Simulation summary

In2S3Sn2(221) (space group C2/c), top layer a half-occupied layer of In4Sn4S2, then S; r2SCAN+rVV10; outer atoms move out from slab middle (In) -0.15 Å; outer atoms move out from slab middle (Sn) 0.00 Å; outer atoms move out from slab middle (S) -0.15 Å
YNiIn2 (space group Cmcm), (100) surface, ending in YNiIn2 over YNiIn2; DFT (r2SCAN); outer atoms move out from slab middle (Y) -0.12 Å; outer atoms move out from slab middle (Ni) -0.13 Å; outer atoms move out from slab middle (In) 0.14 Å
RbLaF4 (space group Pnma), (100) surface, ending in half a plane of F over F; DFT (r2SCAN); outer atoms move out from slab middle (F) -0.26 Å
Ag5Cu(103) (space group P4/mmm), top layer Ag5Cu, then Ag5Cu; DFT (r2SCAN); outer atoms move out from slab middle (Ag) 0.00 Å; outer atoms move out from slab middle (Cu) -0.19 Å
BiO6RuSb(0001) (space group P-31c), top layer a half-occupied layer of Bi, then 3 O; DFT (r2SCAN); outer atoms move out from slab middle (Bi) -0.36 Å
B2Ir2Sr(111) (space group Fddd), top layer Sr, then B; DFT (r2SCAN); outer atoms move out from slab middle (Sr) 0.14 Å
Ba3Mg7In4 (space group C2/m), (001) surface, ending in half a plane of Mg over Mg and Mg; DFT (r2SCAN); outer atoms move out from slab middle (Mg) -0.24 Å
K2Na3P3Si(101) (space group Pnma), top layer Na, then P; r2SCAN+rVV10; outer atoms move out from slab middle (Na) 0.07 Å
BC2Sc2(101) (space group I4/mmm), top layer Sc, then C; DFT (r2SCAN); outer atoms move out from slab middle (Sc) -0.18 Å
antiperovskite CInTi3(111), top layer a half-occupied layer of C, then Ti3In; DFT (r2SCAN); outer atoms move out from slab middle (C) -0.32 Å
HfV2O6 (space group C2/m), (001) surface, ending in O over V; r2SCAN+U; outer atoms move out from slab middle (O) 0.06 Å
NbTe4(110) (space group P4/mcc), top layer Te, then Te and Nb; r2SCAN+rVV10; outer atoms move out from slab middle (Te) -0.10 Å